Simulation summary

| Compound | Symmetry | Method | Remark | Result |
|---|---|---|---|---|
| Mo | P6₃/mmc, #194 | optB88-vdW | - | conventional cell volume (2 atoms) 32.23 Å³ |
| Pt2CuAl | P4/mmm | MS-PBEl | - | conventional cell volume 54.35 Å³; number of atoms in the cell 4 |
| LaBiAl2O6 | P4/mmm | SevenNet-l3i5 (machine-learned potential) | - | conventional cell volume (Z = 1) 110.1 Å³ |
| CaMgPb₂ | Fm3̄m, #225 | r²SCAN | - | conventional cell volume 442.1 Å³; number of formula units Z 4 |
| CuAl₂Cl₈ | P2₁/c, #14 | r²SCAN+rVV10 | - | conventional cell volume 557.5 Å³; number of atoms in the cell 22 |
| HfZr₂TiO₈ | Cmm2, #35 | PET-OMAD-S+D3(BJ) (machine-learned potential) | - | conventional cell volume 284.1 Å³; number of formula units Z 2; volume per atom 11.84 Å³ |
| MgAg₂Te₂ | P3̄m1, #164 | r²SCANh | - | conventional cell volume 125.6 Å³; number of atoms in the cell 5 |
| Zr₄VWN₆ | C2/m, #12 | r²SCAN+rVV10 | not the ground state | conventional cell volume (24 atoms) 270.4 Å³ |
| WMoSeS₃ | P3m1, #156 | MACE-MPA-0+D3(BJ) (machine-learned potential) | - | conventional cell volume (6 atoms) 110.4 Å³ |
| Al₃GaPAs₃ | R3m, #160 | LDA | - | conventional cell volume (hexagonal axes) 520.3 Å³; number of formula units Z 3 |
| InGaPAs | P3m1, #156 | r²SCAN | - | conventional cell volume 96.98 Å³; number of atoms in the cell 4 |
| In₃AlP₂As₂ | Amm2, #38 | PBEsol | - | conventional cell volume 405.5 Å³; number of formula units Z 2; volume per atom 25.34 Å³ |